Task: estimate the r²SCAN+U result for monoclinic BaMn2O(PO4)2 in C2.
Answer: elastic stiffness constant C46 10.9 GPa

Task: estimate the r2SCAN result for orthorhombic Ti2Ge3 in Cmce.
Answer: elastic stiffness constant C11 168 GPa, elastic stiffness constant C12 76.5 GPa, elastic stiffness constant C13 88.0 GPa, elastic stiffness constant C22 220 GPa, elastic stiffness constant C23 51.5 GPa and elastic stiffness constant C33 233 GPa

Q: What does r2SCAN give for tetragonal Cu2AgZn3 in P4/mmm?
A: The elastic stiffness constant C11 is 143 GPa, the elastic stiffness constant C12 is 112 GPa, the elastic stiffness constant C13 is 120 GPa, the elastic stiffness constant C33 is 128 GPa, the elastic stiffness constant C44 is 81.4 GPa and the elastic stiffness constant C66 is 77.3 GPa.

Task: estimate the r2SCAN result for rhombohedral ZrTa(PO4)3 in R3c.
Answer: elastic stiffness constant C11 217 GPa, elastic stiffness constant C12 110 GPa, elastic stiffness constant C13 89.9 GPa, elastic stiffness constant C33 78.9 GPa, elastic stiffness constant C44 55.3 GPa and elastic stiffness constant C14 -14.9 GPa

Task: estimate the r²SCAN+rVV10 result for monoclinic In2Se in C2/m.
Answer: elastic stiffness constant C46 4.9 GPa

Q: What does r2SCAN give for orthorhombic YSc2Rh in Pnma?
A: The elastic stiffness constant C44 is 5.5 GPa, the elastic stiffness constant C55 is 33.6 GPa and the elastic stiffness constant C66 is 34.0 GPa.

Task: estimate the r²SCAN+rVV10 result for monoclinic CsGa3S5 in P21/c.
Answer: elastic stiffness constant C44 17.7 GPa, elastic stiffness constant C55 12.0 GPa, elastic stiffness constant C66 13.6 GPa, elastic stiffness constant C15 0.0 GPa, elastic stiffness constant C25 -1.3 GPa and elastic stiffness constant C35 -0.8 GPa

Q: What does r2SCAN give for triclinic Ta6S in P-1?
A: The elastic stiffness constant C45 is 7.6 GPa, the elastic stiffness constant C46 is -2.1 GPa and the elastic stiffness constant C56 is 18.7 GPa.

Q: What does r²SCAN+rVV10 give for cubic Tb4Sb3 in I-43d?
A: The elastic stiffness constant C11 is 137 GPa, the elastic stiffness constant C12 is 42.9 GPa and the elastic stiffness constant C44 is 29.5 GPa.

Task: estimate the r2SCAN result for orthorhombic Sr2ScAlS5 in Cmc21.
Answer: elastic stiffness constant C44 26.4 GPa, elastic stiffness constant C55 40.3 GPa and elastic stiffness constant C66 36.0 GPa

Task: estimate the r2SCAN result for monoclinic Y2B5 in P21/c.
Answer: elastic stiffness constant C44 131 GPa, elastic stiffness constant C55 82.5 GPa, elastic stiffness constant C66 53.7 GPa, elastic stiffness constant C15 -9.1 GPa, elastic stiffness constant C25 4.2 GPa and elastic stiffness constant C35 -41.3 GPa

Q: What does r2SCAN give for hexagonal Mg2Ti3O8 in P63mc?
A: The elastic stiffness constant C11 is 342 GPa, the elastic stiffness constant C12 is 126 GPa, the elastic stiffness constant C13 is 84.0 GPa, the elastic stiffness constant C33 is 184 GPa and the elastic stiffness constant C44 is 41.8 GPa.